According to isotropic Eliashberg theory in r2SCAN, Sn4P3 in R-3m has a Tc obtained from the isotropic Eliashberg equations with the r²SCAN functional of 0.5 K.